First-principles data

| Crystal | Symmetry | System | Method | Result |
|---|---|---|---|---|
| Sr2Ge | Fm-3m | temp. 600 K | r²SCAN | frequency below which phonons contribute 50% of κL 52 cm⁻¹; frequency below which phonons contribute 90% of κL 99 cm⁻¹ |
| Na2Si2O5 | Pbcn | at 300 K | r²SCAN | frequency below which phonons contribute 90% of κL 481 cm⁻¹ |
| SnSi2O6 | C2/c | temp. 600 K | r²SCAN | frequency below which phonons contribute 50% of κL 73 cm⁻¹; frequency below which phonons contribute 90% of κL 294 cm⁻¹ |
| Hg2CdTe2S | Cmc21 | at 300 K | r2SCAN+rVV10 | frequency below which phonons contribute 50% of κL 27 cm⁻¹; frequency below which phonons contribute 90% of κL 78 cm⁻¹ |
| CaBe2N2 | I4/mcm | temp. 600 K | r²SCAN | frequency below which phonons contribute 50% of κL 300 cm⁻¹; frequency below which phonons contribute 90% of κL 613 cm⁻¹ |
| BiMn2O2(PO4) | Pnma | temp. 300 K | r2SCAN+U | frequency below which phonons contribute 50% of κL 48 cm⁻¹; frequency below which phonons contribute 90% of κL 365 cm⁻¹ |
| La4SiO8 | Pnma | temp. 600 K | r²SCAN | frequency below which phonons contribute 50% of κL 61 cm⁻¹; frequency below which phonons contribute 90% of κL 296 cm⁻¹ |
| CsCoF3 | C2/m | temp. 300 K | r2SCAN+U | frequency below which phonons contribute 50% of κL 38 cm⁻¹; frequency below which phonons contribute 90% of κL 169 cm⁻¹ |
| pabstite (BaSnSi3O9) | - | temp. 600 K | r²SCAN | frequency below which phonons contribute 50% of κL 53 cm⁻¹; frequency below which phonons contribute 90% of κL 309 cm⁻¹ |
| SrRuN3 | P2/m | temp. 600 K | r²SCAN | frequency below which phonons contribute 50% of κL 57 cm⁻¹; frequency below which phonons contribute 90% of κL 210 cm⁻¹ |
| Ba3Cu2RuO9 | P-3m1 | at 300 K | r²SCAN | frequency below which phonons contribute 50% of κL 66 cm⁻¹; frequency below which phonons contribute 90% of κL 282 cm⁻¹ |
| 1T-HfS2 | P-3m1 | temp. 600 K | r2SCAN+rVV10 | frequency below which phonons contribute 50% of κL 45 cm⁻¹; frequency below which phonons contribute 90% of κL 121 cm⁻¹ |
| AgIn5O8 | F-43m | at 600 K | r²SCAN | frequency below which phonons contribute 50% of κL 80 cm⁻¹; frequency below which phonons contribute 90% of κL 259 cm⁻¹ |
| CaTaO2N | Pmc21 | temp. 600 K | r²SCAN | frequency below which phonons contribute 50% of κL 71 cm⁻¹; frequency below which phonons contribute 90% of κL 620 cm⁻¹ |
| Ca3GaN3 | P63/m | temp. 600 K | r²SCAN | frequency below which phonons contribute 50% of κL 66 cm⁻¹; frequency below which phonons contribute 90% of κL 188 cm⁻¹ |
| Y2O(CN2)2 | C2/c | at 600 K | r²SCAN | frequency below which phonons contribute 50% of κL 70 cm⁻¹; frequency below which phonons contribute 90% of κL 215 cm⁻¹ |
| Rh2S3 | Pbcn | temp. 300 K | r²SCAN | frequency below which phonons contribute 50% of κL 83 cm⁻¹; frequency below which phonons contribute 90% of κL 136 cm⁻¹ |
| Gd2Si2O7 | P41212 | temp. 600 K | r²SCAN | frequency below which phonons contribute 50% of κL 62 cm⁻¹; frequency below which phonons contribute 90% of κL 137 cm⁻¹ |
| LaCrOS2 | Pnma | temp. 300 K | r²SCAN | frequency below which phonons contribute 50% of κL 63 cm⁻¹; frequency below which phonons contribute 90% of κL 201 cm⁻¹ |
| Ba2MnSe3 | Pnma | temp. 600 K | r2SCAN+rVV10 | frequency below which phonons contribute 50% of κL 37 cm⁻¹; frequency below which phonons contribute 90% of κL 88 cm⁻¹ |
| Y6TeO12 | R-3 | at 600 K | r²SCAN | frequency below which phonons contribute 50% of κL 70 cm⁻¹; frequency below which phonons contribute 90% of κL 176 cm⁻¹ |
| ordered Cd0.75Zn0.25Te | I-42m | temp. 300 K | r2SCAN+rVV10 | frequency below which phonons contribute 50% of κL 24 cm⁻¹; frequency below which phonons contribute 90% of κL 62 cm⁻¹ |
| Sm3RuO7 | Amm2 | temp. 300 K | r²SCAN | frequency below which phonons contribute 50% of κL 44 cm⁻¹; frequency below which phonons contribute 90% of κL 236 cm⁻¹ |
| AgIn4AlTe8 | P-42m | temp. 300 K | r2SCAN+rVV10 | frequency below which phonons contribute 50% of κL 25 cm⁻¹; frequency below which phonons contribute 90% of κL 51 cm⁻¹ |